Computed values

At the DFT-HSE06 level, C₂H₈NNaO₆P₂ (P-1) shows a theoretical minimum direct energy gap of 7.26 eV and a theoretical Eg (with SOC) of 7.23 eV. According to r2SCAN+U+rVV10, MoBr₃ (P6₃/mcm) (300 K) has an upper cut-off frequency enclosing 50% of the integrated spectral thermal conductivity κ(ω) for 100 nm grains of 49 cm⁻¹ and an upper cut-off frequency enclosing 90% of the integrated spectral thermal conductivity κ(ω) for 100 nm grains of 218 cm⁻¹. At the DFT-r2SCAN level, TaV₂N (C2/m) shows an unscreened free-carrier plasma energy ħω_p of 4.08 eV, a minimum unscreened plasma energy over polarizations of 3.81 eV, a lowest plasmon frequency of 20.20 eV, a solar absorptivity of the opaque material of 41 %, a daylight transmittance of a 10 nm film of 17 % and a width of the photon-energy range with hyperbolic dispersion of 0.00 eV. At the DFT-r2SCAN level, the (0001) surface of Hf3C2S (P63/mmc) shows a WF of 5.09 eV. At the r2SCAN+rVV10 level, Ba₄InP₄ (P4₂/nmc) shows an In quadrupolar coupling constant CQ (absolute value) of 20.3 MHz, a highest In NQR frequency of 3.38 MHz, a Vzz at the P nucleus of 4.92 ×10²¹ V/m² and an EFG asymmetry parameter η at the P site of 0.23. According to DFT-r2SCAN, Mg₁₃Ga₃ (Amm2) has an ε″ (interband, 0.5 eV) of 220, an ε″ (interband, 0.75 eV) of 118, an ε″ (interband, 1 eV) of 84, an ε″ (interband, 1.25 eV) of 55, an ε″ (interband, 1.5 eV) of 36 and an ε″ (interband, 2 eV) of 16. At the r2SCAN with HSE06 band edges level, N on P's site in Ag3Sn2Ge3P6 (I-43m) (in the growth that favours it most) shows a defect formation energy at the valence band maximum (q = 0) of 2.01 eV and a defect formation energy at the valence band maximum (q = -2) of 3.80 eV. At the DFT-HSE06 level, W₂O₂Cl₅F (C2/m) (remark: doubtful: it includes the strain energy of another functional's geometry) shows an E_form of -1.35 eV per atom. According to r2SCAN+rVV10, a HfSSe/SnS heterobilayer has a binding energy per unit area of 17.31 meV/Å², an interlayer distance of 3.345 Å and an interface dipole (ID) of 0.226 eV. According to HSE06 + spin-orbit coupling, p-type conduction in K₃AuGe₄ (Pmmn) has a Seebeck coefficient at 600 K and a carrier concentration of 1e+18 cm⁻³ of 650 uV/K, a Seebeck coefficient at 600 K and a carrier concentration of 1e+19 cm⁻³ of 451 uV/K, a Seebeck coefficient at 600 K and a carrier concentration of 1e+20 cm⁻³ of 255 uV/K and a Seebeck coefficient at 600 K and a carrier concentration of 1e+21 cm⁻³ of 102 uV/K. According to r2SCAN+rVV10, Ca₄Sb₂Te (I-42d) has an rms displacement of Ca along c at 298 K of 0.110 Å, an rms displacement of Ca perpendicular to c at 298 K of 0.109 Å, an rms displacement of Sb along c at 298 K of 0.093 Å, an rms displacement of Sb perpendicular to c at 298 K of 0.096 Å, an rms displacement of Te along c at 298 K of 0.109 Å and an rms displacement of Te perpendicular to c at 298 K of 0.099 Å. At the DFT-r2SCAN level, Hf₄Ni₂Ga₅ (P2/m) shows an ε″ (interband, 3 eV) of 18 and an ε″ (interband, 5 eV) of 10. According to HSE12s, Ag₅Al (P-62m) has a theoretical bandgap of 0.00 eV. At the r2SCAN+D3(BJ) level, Pt₃ZrTeSe₇ (P3m1) (at 2 gigapascals) shows a volume per atom of 21.6 Å³/atom. At the DFT-r2SCAN level, Zr3Zn2Al (P4/mmm) shows a volume per atom of 18.6 Å³/atom. According to DFT-r2SCAN, Pu2TcIn (P4/mmm) has an unscreened free-carrier plasma energy ħω_p of 3.46 eV, a minimum unscreened plasma energy over polarizations of 1.46 eV, a lowest plasmon frequency of 11.95 eV, a LSPR quality factor −ε′/ε″ (λ = 633 nm) of 0.27, a solar absorptivity of the opaque material of 35 % and a daylight transmittance of a 10 nm film of 19 %. At the r2SCAN+U level, CaZn₃V₄O₁₂ (P-1) shows an effective hole mass at 22 degrees from the direction perpendicular to the a–c plane of 3.6 m_e, a hole mass along an axis tilted 18° from [101] of 6.0 m_e and a hole effective mass mh* at 27° from [001] of 6.8 m_e. At the BEEF-vdW level, Pb2P2Te5 (P-3m1) shows a volume per atom of 30.8 Å³/atom. According to DFT-r2SCAN, a statistically disordered mixed crystal of BeTe₀.₄₉₂Se₀.₅₀₈ (F-43m) has an E_form of -0.67 eV per atom. At the r2SCAN with HSE06 band edges level, an O vacancy (V_O) in InSiO₃ (P-31m) (at the defect's most favorable μ limit) shows a defect formation energy at the valence band maximum (q = +2) of -2.69 eV, a defect formation energy at the valence band maximum (q = +1) of -0.36 eV, a defect formation energy at the valence band maximum (q = 0) of 2.03 eV and a defect formation energy at the valence band maximum (q = -2) of 11.16 eV. At the PET-OMAD-S (machine-learned potential) level, BaSr₂Si₆ (R-3) shows a compression modulus of 54 GPa. At the DFT-r2SCAN level, LiTl2IrO6 (C2/m) shows an absolute local spin moment on Ir including SOC of 0.68 μ_B and a net spin moment with SOC of 1.62 μB per formula unit. At the DFT-r2SCAN level, Sc₃SnS₆ (R-3) shows a volume per atom of 22.4 Å³/atom. According to r2SCAN+rVV10 with HSE06 band edges, P63/mmc InSe(0001) on P43212 ZnP2(001) has a valence band discontinuity ΔEv (positive if higher in the film) of -0.52 eV and a conduction band discontinuity ΔEc (positive if higher in the film) of -1.52 eV. At the DFT-r2SCAN level, HfPtAl (P-62c) shows a Vzz at the Al nucleus of 1.06 ×10²¹ V/m² and an EFG asymmetry parameter η at the Al site of 0.43. According to r2SCAN+rVV10, In₃AlSb₄ (I-42m) has an elastic stiffness constant C11 of 70.9 GPa, an elastic stiffness constant C12 of 37.8 GPa, an elastic stiffness constant C13 of 37.9 GPa, an elastic stiffness constant C33 of 70.7 GPa, an elastic stiffness constant C44 of 32.3 GPa and an elastic stiffness constant C66 of 32.3 GPa. According to DFT-r2SCAN, BaSr(SeO3)2 (R-3) has a volume per atom of 18.0 Å³/atom. According to rVV10, W3S2Se4 (P3m1) (remark: without LO-TO splitting) has a highest Γ-point phonon frequency of 346 cm⁻¹. According to DFT-r2SCAN, CdSiAsP (I2₁2₁2₁) (600 K) has a lattice contribution to the thermal conductivity parallel to a of 4.1 W/mK, a κph ∥ b of 4.0 W/mK and a lattice part of the thermal conductivity along c of 3.7 W/mK. At the DFT-r2SCAN level, SnCO₂Cl (C2/m) shows a theoretical direct gap Eg,dir of 2.754 eV. At the DFT-HSE06 level, CdZnGeSe₄ (I-4) (+1.2% [100] uniaxial strain) shows a theoretical direct gap Eg,dir of 1.822 eV. At the r2SCAN+rVV10 shifted to the HSE06 gap level, BaZrBr₆ (C2/m) shows an E_onset (direct absorption, α = 1/μm) of 3.81 eV, a theoretical absorption threshold measured from the band-gap energy of 0.28 eV, an E_onset (direct absorption, α = 10/μm) of 3.99 eV, a direct optical absorption coefficient α at λ = 589 nm of 0.00 per μm and an ideal PCE at 0.5 μm absorber thickness (direct transitions only) of 0.3 %.